Simulation summary

Compound, Symmetry, System, Theory, Result
ErZnAsO, P4/nmm, -, r²SCAN+SOC, relaxation-time-normalized electrical conductivity of the undoped crystal at 900 K 0.0023 ×10¹⁸ per Ω m s
orthorhombic BiTa₂O₆F, No. 74, p-type conduction, HSE06+SOC, 900 K Seebeck coefficient when doped to 1e+18 carriers per cubic centimeter 856 μV K⁻¹; 900 K Seebeck coefficient when doped to 1e+19 carriers per cubic centimeter 657 μV K⁻¹; 900 K Seebeck coefficient when doped to 1e+20 carriers per cubic centimeter 459 μV K⁻¹; 900 K Seebeck coefficient when doped to 1e+21 carriers per cubic centimeter 260 μV K⁻¹
Ca2PtAu3Al4, P-4m2, -, DFT (r2SCAN), plasma frequency ωp 5.05 eV; root mean square (RMS) electron velocity on the Fermi surface 6.68 ×10⁵ m/s; ρ·λ 13.6 ×10⁻¹⁶ Ω m²; plasma frequency along the direction where it is lowest 3.26 eV; largest intraband plasma frequency 5.74 eV; ρλ product along the best axis 10.6 ×10⁻¹⁶ Ω m²
(100)-oriented tetragonal Ba₂SrFeO₆ surface, No. 87, 11.8-Å-thick slab, PBEsol+DMFT, largest persistent d-electron local moment in the paramagnet 2.791 Bohr magnetons; instantaneous d-shell moment (maximum over sites) 3.073 Bohr magnetons